Within r²SCAN, Y3NiZn [Fmmm] is found to have a calculated band gap of 0.00 eV.
Within r²SCAN, Os(Ru) in SrRuGe₃ [I4mm] (1/5 substitution) is found to have a DOS near E_F (about ±0.4 eV) of 0.513 states/eV per atom.
Ca2Au2Hg3 [Cmmm] was studied in r²SCAN, where its Re(ε) at 633 nm equals -12 and its Im(ε) at 633 nm equals 18.
cubic gallium arsenide (110) with a rhombohedral SrZrN₂(10-14) overlayer was studied in r2SCAN+rVV10 with HSE06 band edges, where its valence band lineup (SrZrN₂ measured from GaAs) equals 0.223 eV and its conduction band lineup (SrZrN₂ measured from GaAs) equals 0.0643 eV.
VW(310) [Pm-3m] was studied in r²SCAN, where its WF equals 3.94 eV.
Within PBEsol, Cd₅ZnS₂Se₄ [P31m] is found to have a K_0 of 57 GPa.
C₄H₆Mn₂O₆ [P2₁/c] was studied in r2SCAN+U+rVV10 and HSE06, where its band center of the strongest IR absorption equals 1561 1/cm, its band strength A of the most intense IR absorption equals 1910 km/mol, its combined IR intensity of all vibrational modes equals 6384 km/mol and its highest polar LO phonon frequency equals 3795 1/cm.
Within r²SCAN, ordered Mg₁.₅Zn₀.₅In [P4/mmm] is found to have a hyperbolic bandwidth of 0.00 eV and an average interband ε₂ between 800 and 2500 nm of 20.
Sc4MoN4 [I4/m] was studied in r²SCAN, where its largest local moment equals 0.90 μB, its saturation magnetization equals 0.00 T, its absolute value of the spin polarization at E_F equals 0.00 % and its magnetic energy difference ΔE = E_other − E_FM (lowest-energy other order) equals -16 meV per magnetic atom.
C8H16 [P21/c] was studied in r2SCAN+rVV10, where its density of states effective mass for electrons equals 3.4 mₑ, its N_C (300 K) equals 1.6e+20 per cm³, its spacing of the two lowest CBs equals 0.00 eV, its effective hole mass equals 2.5 mₑ, its density of states effective mass of holes equals 3.2 mₑ and its effective density of states in the valence band at 300 K equals 1.4e+20 per cm³.
Within r2SCAN+rVV10, Ag₂Au₃S₃ [C2] (remark: has imaginary modes; without LO-TO splitting) is found to have an ω_max(Γ) of 398 1/cm.
Nb₅VGa₂ [P-4m2] was studied in r²SCAN (remark: the magnetic order is undecided), where its magnetization M equals 0.00 Bohr magnetons per atom.